DFT results

* B2 SrTe: r²SCAN+rVV10 and r²SCAN Fröhlich polaron constant α of conduction electrons 1.71, electron polaron binding energy 32 meV, polaronic electron mass 0.51 mₑ, Fröhlich coupling constant α for holes 1.62, binding energy of the hole polaron 31 meV, polaron mass for holes 0.41 mₑ
* TiPb3O5 (P21): r2SCAN meta-GGA Fröhlich polaron constant α of conduction electrons 2.63, electron polaron binding energy 119 meV, polaronic electron mass 1.6 mₑ, Fröhlich coupling constant α for holes 3.33, binding energy of the hole polaron 153 meV, polaron mass for holes 3.2 mₑ
* tetragonal AgTmTe2: r²SCAN+rVV10 and r²SCAN Fröhlich polaron constant α of conduction electrons 0.755, electron polaron binding energy 14 meV, polaronic electron mass 0.40 mₑ, Fröhlich coupling constant α for holes 0.780, binding energy of the hole polaron 14 meV, polaron mass for holes 0.45 mₑ
* SrHgO2 (R-3m): r2SCAN meta-GGA Fröhlich polaron constant α of conduction electrons 2.03, electron polaron binding energy 91 meV, polaronic electron mass 0.90 mₑ, Fröhlich coupling constant α for holes 3.28, binding energy of the hole polaron 149 meV, polaron mass for holes 3.8 mₑ
* Bi2MgO4 (P42/mbc): r2SCAN meta-GGA Fröhlich polaron constant α of conduction electrons 3.49, electron polaron binding energy 158 meV, Fröhlich coupling constant α for holes 4.22, binding energy of the hole polaron 189 meV, polaron mass for holes 7.4 mₑ, average ħω_LO 42 meV
* ZnSrBaO3 (Cmcm): r2SCAN meta-GGA Fröhlich polaron constant α of conduction electrons 2.19, electron polaron binding energy 111 meV, polaronic electron mass 0.63 mₑ, Fröhlich coupling constant α for holes 5.43, binding energy of the hole polaron 292 meV, average ħω_LO 49 meV